When orthorhombic CoFe (Amm2) is calculated with DFT-PBE, the magnetic moment is 4.36 μB per formula unit.

When monoclinic LiAgScInO4 (P21/m) is calculated with DFT-r2SCAN, the magnetic moment is 0.00 μB/formula unit.

When Bi7O6F9 (Aem2) is calculated with DFT-r2SCAN, the net magnetic moment is 0.00 μB per formula unit.

When awaruite (Ni3Fe) is calculated with PBEsol+SOC, the magnetic moment is 4.68 μB/formula unit.

When carlfriesite (CaTe3O8) is calculated with r²SCAN+rVV10, the magnetic moment is 0.00 μB per formula unit.

When tetragonal NbV4Ni4P4 (I4/m) is calculated with DFT-PBE, the net magnetic moment is 0.00 μB/formula unit.

When orthorhombic Co2Ni3Ru3 (Immm) is calculated with DFT-HSE06 (remark: another spin order may be lower), the net magnetic moment is 12.20 μB/formula unit.

We ran SCAN on DyScTe2 (R-3m) (remark: another spin order may be lower) and found that its total magnetic moment is 4.32 μB/formula unit.

When cubic Cs2RbCrF6 (Fm-3m) is calculated with vdW-DF, the magnetic moment is 3.0 μB per formula unit.

When YCr3(BO3)4 (R32) is calculated with r²SCAN+U, the magnetic moment is 9.0 μB per formula unit.

We ran r²SCAN+rVV10 on rhombohedral GaSn2Bi (R3m) and found that its magnetic moment is 0.00 μB per formula unit.

When AgBPO2F5 (P1) is calculated with DFT-r2SCAN, the magnetic moment per formula unit is 0.00 μB.